First-principles data

r²SCAN predicts that BaScAgSe3 (Cmcm) (on the lattice of BaYAgSe3) has a computed E_g (direct) of 1.524 eV.

r²SCAN predicts that AlRh4Ti2Y (R-3m) has a cell volume per atom of 16.0 Å^3/atom.

SevenNet-l3i5 (machine-learned potential) gives HgPbSeTe (Cm) a highest zone-center phonon frequency of the computed cell of 184.0 cm^-1.

MS1 predicts that Ti2TaS5Se (P3m1) (at 1.5 GPa) has a DOS within ~0.2 eV of E_F of 0.301 states/eV per atom.

r2SCAN + SOC predicts that holes in α-cristobalite GeO2 (P41212) has a Seebeck coefficient α for a doping density of 1e+18/cm³ at 900 K of 855 μV K⁻¹, a Seebeck coefficient α for a doping density of 1e+19/cm³ at 900 K of 657 μV K⁻¹, a Seebeck coefficient α for a doping density of 1e+20/cm³ at 900 K of 460 μV K⁻¹ and a Seebeck coefficient α for a doping density of 1e+21/cm³ at 900 K of 268 μV K⁻¹.

HSE gives Cs2I5NaTeZr (I4) a computed band gap of 2.30 eV.

GGA-PBEsol gives O3SiZn (Ibam) (-1% strain applied along the [001] axis) a strain-induced change in total energy of 0.764 meV/atom and an axial stress under uniaxial loading (tensile positive) of -1.749 GPa.

r²SCAN predicts that Mg4Se5Sn (R-3m) has a lattice parameter a of 3.935 Å, a lattice parameter c of 48.90 Å, a volumetric mass density of 4.639 g/cc, a mean nearest-neighbor separation of 2.772 Å, a minimum first-shell coordination distance d_min of Sn of 2.985 Å and a largest Sn–ligand distance in the first coordination shell of 2.985 Å.

r2SCAN+rVV10 gives a P-4m2 InGaAs2 (100) [zincblende (110)]/Cmce Ba2PdF6 (100) stack a work of separation of 0.851 J/m^2, a shortest nearest-neighbour distance across the interface of 2.20 Å and an interfacial dipole of 1.13 eV.

r²SCAN predicts that NbPdPtRh (I-4m2) has a resistivity–mean free path product along the worst axis of 12.2 ×10⁻¹⁶ Ω m².

r²SCAN predicts that CrN3Sr (Cmcm) has a d ln M/d ln V of 1.45 and a K of 96.3 GPa.

r²SCAN predicts that Ta5W (Cmmm) has a perceptual lightness L* of 72, a redness (a*) of 2, a CIELAB yellow-blue coordinate b* of -1 and a CIELAB chroma of 2.